Computed values

Formula; Symmetry; Functional; Result
Sr2Mg2Sb3; C2/m; r2SCAN+rVV10; "shear modulus G 26.0 GPa; modulus of elasticity in tension 64.2 GPa; Poisson's ratio ν 0.23; ρ 4.49 g/cm^3; bulk modulus B 39.9 GPa; A_U 0.26"
Li5Sn; P6/mmm; DFT (r2SCAN); "shear modulus G 16 GPa; modulus of elasticity in tension 40 GPa"
TbIrIn; P-62m; DFT (r2SCAN); "shear modulus G 38.0 GPa; modulus of elasticity in tension 103 GPa; Poisson's ratio ν 0.36; ρ 12.1 g/cm^3; bulk modulus B 120 GPa; A_U 0.24"
La3NiPt2ZnSn2; Amm2; DFT (r2SCAN); "shear modulus G 35.8 GPa; modulus of elasticity in tension 94.9 GPa; Poisson's ratio ν 0.32; ρ 9.52 g/cm^3; bulk modulus B 89.4 GPa; A_U 0.23"